Simulation summary

When DyAs (Fm-3m) is measured, the formation enthalpy is -78.1 kcal/mol, or -1.69 eV/atom (NaCl structure).
Q: What does PBE+D3 give for rock-salt dysprosium arsenide?
A: The energy of formation is -1.58 eV/atom.

Q: What does HSE06 give for CsK2InBr4 in I4/mmm?
A: The theoretical smallest direct gap is 3.466 eV and the hole mass (harmonic mean over directions) is 0.503 m_e.

Task: estimate the r2SCAN with spin–orbit coupling result for calcium triphosphide in P-1 (remark: The undoped crystal's own electrons and holes change the coefficient by 10 μV/K or more up to 10¹⁹ per cm³ at 300 K, up to 10²⁰ at 600 K and up to 10²⁰ at 900 K, and the second set's often at heavier doping and lower temperature too. Those values, of which some even have their sign reversed, hang on the gap, and on giving electrons and holes the same relaxation time. r2SCAN usually makes a gap too narrow. HSE06 gives these bands a gap of 0.33 eV).
Answer: undoped Seebeck coefficient (300 K) 11 μV/K, undoped Seebeck coefficient (600 K) 2 μV/K and undoped Seebeck coefficient (900 K) -6 μV/K

Q: What does r2SCAN+rVV10 give for amorphous Sn0.8Ge0.14Zn0.06Ox (remark: a learned potential made the glass; this method failed its lab check; its conductivities tend to be low)?
A: The Allen-Feldman thermal conductivity (100 K) is 0.417 W/(m K), the Allen-Feldman thermal conductivity (150 K) is 0.556 W/(m K), the Allen-Feldman thermal conductivity (200 K) is 0.653 W/(m K), the Allen-Feldman thermal conductivity (250 K) is 0.721 W/(m K), the Allen-Feldman thermal conductivity (400 K) is 0.828 W/(m K) and the Allen-Feldman thermal conductivity (500 K) is 0.861 W/(m K).

Task: estimate the DD-RSH-CAM result for O vacancy in TeOF2 in P21 (site 2a at 0.2 0.54 0.94).
Answer: transition level above valence band (+2/0) 4.14 eV and transition level below conduction band (+2/0) 3.32 eV

Q: What does HSE06 give for Pd(AsF6)2 in P-1?
A: The theoretical band gap is 2.97 eV.

Q: What does MS0 give for IrCd2 in Fm-3m?
A: The volume is 20.8 Å³/atom.

Q: What does HSE06 with spin–orbit coupling give for electrons in the conduction band of Rb2O2H2SeCl4 in Cmc21?
A: The Seebeck coefficient at 900 K (doping 1e+18 per cm³) is -736 μV/K, the Seebeck coefficient at 900 K (doping 1e+19 per cm³) is -538 μV/K, the Seebeck coefficient at 900 K (doping 1e+20 per cm³) is -340 μV/K and the Seebeck coefficient at 900 K (doping 1e+21 per cm³) is -140 μV/K.

Task: estimate the r2SCAN+U shifted to the HSE06 gap result for Ba2CoTaO6 in I4/mmm.
Answer: theoretical onset above band gap 0.06 eV, onset of direct absorption at 10 per μm 2.88 eV, direct absorption at 589 nm 0.00 per μm and efficiency of an ideal solar cell 0.5 μm thick by direct absorption 9.4 %

Task: estimate the r2SCAN+rVV10 result for C30H24CoN4O8 in P-1.
Answer: mean electron mass 9.30 m_e

Task: estimate the r2SCAN+rVV10 result for orthorhombic TiSi(001) on cubic SrS(100), coincidence cell 2 (remark: this method failed a lab check: work of separation).
Answer: work of separation 0.688 J/m²

Task: estimate the PET-MAD-S 1.6 (machine-learned potential) result for ordered Be2Zr0.5Ti0.5 in Immm ((001) plane strained biaxially by +1%, remaining dimensions unchanged).
Answer: lowest optical phonon at the zone centre (negative if imaginary) -48.41 cm⁻¹